{"compound": "SrPd", "space_group": "Cmcm", "method": "DFT-r2SCAN", "isochoric heat capacity C_V at T = 50 K [J/(mol K)]": 28.2, "isochoric heat capacity C_V at T = 100 K [J/(mol K)]": 42.4, "isochoric heat capacity C_V at T = 200 K [J/(mol K)]": 47.8, "isochoric heat capacity C_V at T = 298 K [J/(mol K)]": 49.0, "isochoric heat capacity C_V at T = 600 K [J/(mol K)]": 49.6, "isochoric heat capacity C_V at T = 1000 K [J/(mol K)]": 49.8}